We ran DFT-r2SCAN on divanadium pentoxide [P4/n] and found that its net moment per formula unit is 0.00 μB.
We ran DFT-r2SCAN on ScRbTe2 [R-3m] and found that its net moment is 0.00 μB/formula unit.
When La2Ru2Rh [Cmce] is calculated with r²SCAN+rVV10, the total spin moment per formula unit is 0.00 μB.
When PaRbS3 [Pnma] is calculated with DFT-r2SCAN, the magnetic moment is 0.00 μB per formula unit.
When Na2NbSbO6 [Imma] is calculated with DFT-r2SCAN, the net moment is 0.00 μB/formula unit.
We ran r²SCAN+U+rVV10 on CoCuKBr5 [C2/c] and found that its total magnetic moment is 0.00 μB per formula unit.
When BiPd6Mn [P4/mmm] is calculated with DFT-r2SCAN, the M_tot per f.u. is 4.90 Bohr magnetons.
We ran DFT (LDA) on PdCo [P-6m2] and found that its magnetic moment is 2.18 μB per formula unit.
When In2AgAsTe2 [I-4m2] is calculated with r²SCAN+rVV10, the magnetic moment is 0.00 μB/formula unit.
We ran B3LYP on CoZr2 [I4/mcm] (remark: in its own antiferromagnetic order) and found that its magnetic moment is 0.00 μB/formula unit.
When BeNbGe [P63/mmc] is calculated with DFT-r2SCAN, the magnetic moment is 0.00 μB/formula unit.
We ran revPBE+D3 on C15 Co2Zr and found that its total magnetic moment is 0.00 μB per formula unit.
We ran DFT-r2SCAN on antiperovskite AgMn3N and found that its magnetic moment per formula unit is 10.96 μB.
When TaInSe2 [P-6m2] is calculated with DFT-PBEsol, the total magnetic moment is 0.00 μB/formula unit.
We ran LDA (VWN) on Ni6Fe5Ge [Immm] and found that its net magnetic moment is 15.57 μB/formula unit.
We ran DFT-PBE on AuCuO2 [R-3m] (remark: doubtful; other calculations of this phase find no net moment) and found that its total spin moment is 1.07 μB per formula unit.
We ran r²SCAN+rVV10 on Co2MoHfSi2 [Cmc21] (remark: the magnetic order is undecided) and found that its net magnetic moment is 0.00 μB per formula unit.
We ran DFT-r2SCAN on Gd2Ni2Zn [Immm] and found that its magnetic moment per formula unit is 0.00 μB.
When Al3CuTi2 [R-3m] is calculated with PBEsol+SOC, the magnetic moment per formula unit is 0.49 μB.
We ran DFT-r2SCAN on NbTi3O8 [C2/m] (remark: other calculations of this phase find no net moment) and found that its net magnetic moment is 0.90 μB per formula unit.
We ran DFT-r2SCAN on In4Hg3Gd [I4/mmm] and found that its net magnetic moment is 0.00 μB/formula unit.
We ran DFT-r2SCAN on Fe2CoGe [P4/nmm] and found that its total magnetic moment is 6.14 μB/formula unit.
We ran DFT-r2SCAN on Pt3Pd3Co2 [Fmmm] (remark: another spin order may be lower) and found that its M_tot per f.u. is 6.55 Bohr magnetons.
We ran DFT-r2SCAN on SnY4Na2Se2S6 [C2/m] and found that its magnetic moment is 0.00 μB/formula unit.